Calculated properties

Ca5Ga2N4 in Cmce, no. 64 was studied in r²SCAN, where its formation energy equals -0.93 eV/atom.

Within r²SCAN, Cr2(CN2)3 in R-3c, no. 167 is found to have a net magnetic moment of 0.55 μB/atom.

Ba11Nb6S28 in P1, no. 1 was studied in r2SCAN+rVV10, where its bulk modulus equals 44 GPa.

Within r2SCAN with HSE06 band edges, a H interstitial (H_i) in Hf3O3N2 in Cm, no. 8 (in the growth limit that most favours this defect) (remark: further charges may be stable) is found to have a formation energy with Fermi level in mid gap of 1.02 eV.

K2GeBr6 in I4/m, no. 87 (with the lattice vectors of K2GeCl6) was studied in r²SCAN, where its bulk modulus equals 43 GPa.

GeV2O6 in P4_2/mnm, no. 136 was studied in HSE06, where its calculated least direct gap equals 2.79 eV, its density equals 5.24 g/cm³ and its energy above competing phases equals 9 meV/atom.

A Ta substitutional on Cr (Ta_Cr) in C40 CrSi2 in P6_222, no. 180 (1 in every 9 substituted) was studied in r²SCAN, where its substitution energy equals 0.31 eV.

Cu2BiSbS2F4 in Amm2, no. 38 was studied in AM05, where its mean electron effective mass equals 0.48 m_e.

Within r²SCAN, BaZrN2 in P4/nmm, no. 129 (at a pressure of 4 GPa) is found to have a lowest optical phonon at the zone centre (negative if imaginary) of 84.29 cm⁻¹, a mean electronic relative permittivity of 6.867 and a long-wavelength refractive index (mean over directions) of 2.621.

Within OFR2, VW2Si3C6 in P3m1, no. 156 (remark: doubtful: it includes the strain energy of another functional's geometry) is found to have a formation energy of 0.14 eV/atom.

Within r2SCAN and r2SCAN+rVV10, matlockite-type BaIF is found to have a highest polar longitudinal frequency of 309 cm-1.

Within r2SCAN+rVV10, Tl2Ba(SeO3)2 in R-3m, no. 166 is found to have an electron density of states mass of 1.9 m_e, an effective density of conduction states at 300 K of 6.7e+19 per cm³, a distance to the next conduction band of 0.44 eV, a hole mass of 2.7 m_e, a hole density of states mass of 6.8 m_e and an effective density of valence states at 300 K of 4.4e+20 per cm³.

ThSe in Fm-3m, no. 225 was studied in r²SCAN, where its formation energy equals -1.72 eV/atom.

Within r²SCAN, a neutral F vacancy defect (Vac_F) in YBiO2F2 in P-4m2, no. 115 (F-rich conditions) is found to have a formation energy of 5.35 eV.

a hexagonal NbAu2(10-11)/rhombohedral boron(11-20) junction was studied in r2SCAN+rVV10, where its shortest distance across equals 2.12 Å and its interface dipole equals 0.50 eV.

Within HSE06, an As substitutional on N (As_N) in δ′-NbN (1 in every 18 substituted) is found to have a substitution energy of 5.75 eV.